Calculated properties

Ag2Zn4La (space group I4/mmm) | r2SCAN meta-GGA | density of electronic states g(E) within roughly 0.2 eV on either side of the Fermi level 0.278 states/eV per atom
Ir2Nb2Mg(100) (space group P4/mbm), 3.8 Å thick film | HSEsol | density of electronic states g(E) within roughly 0.2 eV on either side of the Fermi level 0.924 states/eV per atom
Ru4ReV5 (space group P4/mmm) | DFT (PBEsol) | density of electronic states g(E) within roughly 0.2 eV on either side of the Fermi level 1.383 states/eV per atom | polycrystalline shear modulus in the Voigt-Reuss-Hill approximation 105.8 GPa | VRH-averaged elastic modulus E 281.9 GPa | C11 407.3 GPa | C12 221.3 GPa | C13 215.2 GPa
SnSi3 (space group Cmcm), -3% biaxial strain in the (001) plane, other dimensions held | DFT-LDA | density of electronic states g(E) within roughly 0.2 eV on either side of the Fermi level 0.111 states/eV per atom | strain energy 25.92 meV atom⁻¹ | mean in-plane stress (negative in compression) -6.511 GPa
RuTi2Si2 (space group Immm), ε_biax = +0.8% in the (001) plane | r2SCAN meta-GGA | density of electronic states g(E) within roughly 0.2 eV on either side of the Fermi level 0.644 states/eV per atom | strain energy 2.681 meV atom⁻¹ | mean in-plane stress (negative in compression) 3.534 GPa
CoIrScGe (space group F-43m), P = 10 GPa | optB88-vdW | density of electronic states g(E) within roughly 0.2 eV on either side of the Fermi level 0.327 states/eV per atom | average v_F 4.320 10⁵ m/s | spin polarization ratio near the Fermi energy 84.04 % | highest spin magnetic moment among all atomic sites 0.913 μB
CuAg4Co3 (space group P2/m) | DFT (PBEsol) | density of electronic states g(E) within roughly 0.2 eV on either side of the Fermi level 0.917 states/eV per atom | spin polarization ratio near the Fermi energy -64.20 % | highest spin magnetic moment among all atomic sites 1.764 μB
TiMoNbIr (space group F-43m) | PBEsol+SOC | density of electronic states g(E) within roughly 0.2 eV on either side of the Fermi level 0.641 states/eV per atom | average v_F 2.666 10⁵ m/s
PtWS4 (space group P2/m) | r2SCAN+rVV10 | density of electronic states g(E) within roughly 0.2 eV on either side of the Fermi level 0.436 states/eV per atom
InGa4P2Sb3 (space group R3m), on the lattice of InGa4P2As3 | r2SCAN meta-GGA | density of electronic states g(E) within roughly 0.2 eV on either side of the Fermi level 0.020 states/eV per atom
AgNiTi(110) (space group I4mm), 11.2 Å thick film | DFT-LDA | density of electronic states g(E) within roughly 0.2 eV on either side of the Fermi level 0.648 states/eV per atom
Al3CuNiPt (space group P3m1), ε_[1-100] = -1.2%, uniaxial | HSE06 hybrid DFT | density of electronic states g(E) within roughly 0.2 eV on either side of the Fermi level 0.193 states/eV per atom | σ_uniaxial (tensile > 0) -2.146 GPa